DFT results

Compound	Space group	Method	Result
K₅TcO₄F₂	Amm2	r2SCAN shifted to the HSE06 gap	refractive index at long wavelengths 1.62; electronic permittivity 2.64; refractive index at 589 nm 1.66; birefringence at long wavelengths 0.028; birefringence at 589 nm 0.040; onset of direct absorption at 1 per μm 2.85 eV
RbAg2PSe3S	Cm	r2SCAN+rVV10 shifted to the HSE06 gap	refractive index at long wavelengths 2.48; electronic permittivity 6.17; refractive index at 589 nm 2.70; birefringence at long wavelengths 0.180; birefringence at 589 nm 0.230; onset of direct absorption at 1 per μm 2.65 eV
MnS6F2	C2/m	r2SCAN+rVV10 shifted to the HSE06 gap	refractive index at long wavelengths 2.27; electronic permittivity 5.17; refractive index at 589 nm 2.39; birefringence at long wavelengths 0.405; birefringence at 589 nm 0.469; onset of direct absorption at 1 per μm 2.86 eV
TlAg₃TiTe₄	P-43m	r2SCAN+rVV10 shifted to the HSE06 gap	refractive index at long wavelengths 2.83; electronic permittivity 8.04; refractive index at 589 nm 3.49; onset of direct absorption at 1 per μm 2.20 eV; theoretical onset above band gap 0.32 eV; onset of direct absorption at 10 per μm 2.41 eV
Na₃VCl₆	C2	r2SCAN+U+rVV10 shifted to the HSE06 gap	refractive index at long wavelengths 1.68; electronic permittivity 2.83; refractive index at 589 nm 1.72; birefringence at long wavelengths 0.011; birefringence at 589 nm 0.011; Abbe number 28
RaYbF₅	C2/c	r2SCAN shifted to the HSE06 gap	refractive index at long wavelengths 1.49; electronic permittivity 2.22; refractive index at 589 nm 1.49; birefringence at long wavelengths 0.011; birefringence at 589 nm 0.011; Abbe number 150
Na₂PuBr₆	Pnnm	r2SCAN+rVV10 shifted to the HSE06 gap	refractive index at long wavelengths 1.87; electronic permittivity 3.49; refractive index at 589 nm 1.99; birefringence at long wavelengths 0.057; birefringence at 589 nm 0.133; onset of direct absorption at 1 per μm 2.20 eV
Li₄FeGeO₆	C2	r2SCAN+U shifted to the HSE06 gap	refractive index at long wavelengths 2.18; electronic permittivity 4.74; refractive index at 589 nm 2.07; birefringence at long wavelengths 0.327; birefringence at 589 nm 0.681; onset of direct absorption at 1 per μm 1.82 eV
Cs₂SrCeSe₄	P2/m	r2SCAN+rVV10 shifted to the HSE06 gap	refractive index at long wavelengths 2.25; electronic permittivity 5.08; refractive index at 589 nm 2.61; birefringence at long wavelengths 0.172; birefringence at 589 nm 0.399; onset of direct absorption at 1 per μm 2.12 eV
RbCuCl₃	C2/c	r2SCAN shifted to the HSE06 gap	refractive index at long wavelengths 1.78; electronic permittivity 3.17; refractive index at 589 nm 1.85; birefringence at long wavelengths 0.133; birefringence at 589 nm 0.185; Abbe number 9.6
BaCaPa₂O₇	I-4m2	r2SCAN shifted to the HSE06 gap	refractive index at long wavelengths 1.90; electronic permittivity 3.61; refractive index at 589 nm 1.93; birefringence at long wavelengths 0.041; birefringence at 589 nm 0.042; Abbe number 38
TlUO₂(HSeO₃)(SeO₃)	P2₁/c	r2SCAN shifted to the HSE06 gap	refractive index at long wavelengths 1.87; electronic permittivity 3.48; refractive index at 589 nm 1.91; birefringence at long wavelengths 0.077; birefringence at 589 nm 0.091; Abbe number 26
TlPrP₂S₇	P2₁/c	r2SCAN+rVV10 shifted to the HSE06 gap	refractive index at long wavelengths 2.39; electronic permittivity 5.73; refractive index at 589 nm 2.51; birefringence at long wavelengths 0.058; birefringence at 589 nm 0.072; Abbe number 15
Rb₂KUBr₆	C2/m	r2SCAN+U shifted to the HSE06 gap	refractive index at long wavelengths 1.69; electronic permittivity 2.86; refractive index at 589 nm 1.73; birefringence at long wavelengths 0.013; birefringence at 589 nm 0.019; Abbe number 18
Li₂AgRhBr₆	R3	r2SCAN shifted to the HSE06 gap	refractive index at long wavelengths 2.28; electronic permittivity 5.22; refractive index at 589 nm 2.55; birefringence at long wavelengths 0.039; birefringence at 589 nm 0.058; onset of direct absorption at 1 per μm 2.55 eV
Fe₃Cr₂Sb(PO₄)₆	P1	r2SCAN+U shifted to the HSE06 gap	refractive index at long wavelengths 1.79; electronic permittivity 3.22; refractive index at 589 nm 1.64; birefringence at long wavelengths 0.105; birefringence at 589 nm 0.313; onset of direct absorption at 1 per μm 1.75 eV